Calculated properties

Q: What does r2SCAN give for CsGa$_2$RbS$_4$ (C2)?
A: The unit-cell volume is 485.9 Å³ and the number of formula units Z is 2.

Q: What does PBEsol give for copper gallium oxide (CuGaO$_2$) (C2) (remark: doubtful: a label or description may not fit the structure that was computed)?
A: The volume of the conventional unit cell (16 atoms) is 186.0 Å³.

Q: What does PBEsol give for Ga6PN5 (P31m)?
A: The unit cell volume (12 atoms) is 151.0 Å³.

Q: What does PET-OMat-S (machine-learned potential) give for MnMoO$_6$Sc$_2$ (R3)?
A: The unit-cell volume (hexagonal axes) is 362.3 Å³ and the number of formula units Z is 3.

Q: What does r2SCAN give for titanium diselenide (TiSe$_2$) (Fd-3m)?
A: The unit cell volume (48 atoms) is 1083 Å³.

Task: estimate the PET-OMat-S (machine-learned potential) result for lithium thiogallate (LiGaS$_2$) (P-4m2).
Answer: cell volume V 80.85 Å³ and number of formula units Z 1

Task: estimate the PBE+D3(BJ) result for cupric oxide (CuO) (P6$_3$mc).
Answer: cell volume V 45.57 Å³ and number of formula units Z 2

Task: estimate the PBEsol result for Hf2V3Mn (R-3m).
Answer: conventional cell volume (hexagonal axes, 18 atoms) 272.1 Å³

Task: estimate the CHGNet 0.3.0 (machine-learned potential) result for germania (GeO$_2$) (Pccn).
Answer: unit cell volume (24 atoms) 397.0 Å³

Q: What does PBEsol give for Li$_8$O$_6$W (R-3)?
A: The cell volume (hexagonal axes) is 382.1 Å³ and the number of atoms in the cell is 45.

Q: What does SevenNet-l3i5 (machine-learned potential) give for CaNiRhSi$_2$ (I-4m2)?
A: The unit cell volume (Z = 2) is 162.4 Å³.

Task: estimate the MACE-MPA-0 (machine-learned potential) result for Al$_5$Ru (Pmmm).
Answer: cell volume V (6 atoms) 90.30 Å³ and volume per atom 15.05 Å³

Task: estimate the PBEsol result for Cl$_6$HgKTl (P312).
Answer: unit cell volume (Z = 1) 272.7 Å³ and volume per atom 30.30 Å³

Q: What does r2SCAN give for BaO$_6$SrTe$_2$ (R-3)?
A: The unit cell volume (hexagonal axes) is 584.5 Å³ and the number of formula units Z is 3.

Q: What does r2SCAN give for GeSc$_5$Te$_4$ (I4/m)?
A: The cell volume V (20 atoms) is 494.8 Å³.

Q: What does PET-MAD-S 1.6 (machine-learned potential) give for In3Al3NSb5 (P3m1)?
A: The cell volume (Z = 1) is 345.8 Å³.

Q: What does r2SCAN+U give for Sr2MnCrO6 (Cm)?
A: The volume of the conventional unit cell is 470.0 Å³, the number of formula units Z is 4 and the volume per atom is 11.75 Å³.

Task: estimate the PET-MAD-S 1.6 (machine-learned potential) result for In5GaP5Bi (Pmm2).
Answer: volume of the unit cell (12 atoms) 318.0 Å³

Q: What does r2SCAN give for O$_{11}$Se$_3$V$_2$ (P2$_1$/c)?
A: The unit cell volume (Z = 4) is 885.1 Å³.

Q: What does PBEsol give for AlO$_3$Sc (C2/m)?
A: The unit cell volume (Z = 4) is 224.3 Å³ and the volume per atom is 11.22 Å³.

Task: estimate the r2SCAN+rVV10 result for Bi$_2$Pb$_2$Se$_3$Te$_2$ (P-3m1).
Answer: unit cell volume 281.0 Å³, number of atoms in the cell 9 and volume per atom 31.22 Å³

Q: What does r2SCAN give for Al$_2$Cu$_3$Pt$_7$ (C2/m)?
A: The unit cell volume is 683.0 Å³, the number of formula units Z is 4 and the volume per atom is 14.23 Å³.

Task: estimate the PBEsol result for As$_2$CsKNaRb$_3$ (P3m1).
Answer: cell volume V 306.3 Å³ and number of formula units Z 1

Task: estimate the r2SCAN+SOC result for AlC$_2$RuTi$_4$ (P-6m2).
Answer: unit cell volume 105.5 Å³, number of formula units Z 1 and volume per atom 13.19 Å³

Q: What does PBEsol give for C$_2$In$_2$V$_3$Zr (P3m1)?
A: The unit-cell volume is 113.3 Å³ and the number of formula units Z is 1.

Q: What does r2SCAN give for AlIn$_5$Ni$_2$Ru$_4$ (I4/mmm)?
A: The conventional cell volume (24 atoms) is 372.4 Å³.

Q: What does MACE-MPA-0 (machine-learned potential) give for Ga$_2$VZn (P4/mmm)?
A: The conventional cell volume (Z = 1) is 57.85 Å³.

Task: estimate the PBEsol result for Co2AgCu (R3m).
Answer: conventional cell volume (hexagonal axes, Z = 3) 148.1 Å³

Q: What does MACE-MPA-0 (machine-learned potential) give for Al$_2$GaInO$_6$ (Pm)?
A: The volume of the conventional unit cell (20 atoms) is 222.3 Å³.

Q: What does r2SCAN+rVV10 give for FrSb2S4 (P-1)?
A: The unit cell volume is 403.9 Å³ and the number of formula units Z is 2.

Task: estimate the r2SCAN result for N$_2$Ti$_3$ (C2/m).
Answer: volume of the unit cell 225.4 Å³ and number of formula units Z 4

Task: estimate the PBEsol result for SSc$_4$Se$_5$ (C2/m).
Answer: volume of the conventional unit cell 455.2 Å³ and number of formula units Z 2